First-principles data

r2SCAN run on KCuTe2 (space group P4/nmm) finished: volume of the conventional unit cell = 237.0 Å³, number of atoms in the cell = 8
r2SCAN+rVV10 run on Br7 Rb1 Sr3 (space group No. 12) finished: unit-cell volume (Z = 2) = 766.0 Å³
PBEsol run on Bi6 Ga5 In2 P1 (space group No. 160) finished: unit cell volume (hexagonal axes) = 1330 Å³, number of atoms in the cell = 42, volume per atom = 31.66 Å³
WC run on Ge1 Sc4 Te3 (space group No. 221) finished: cell volume (Z = 1) = 190.0 Å³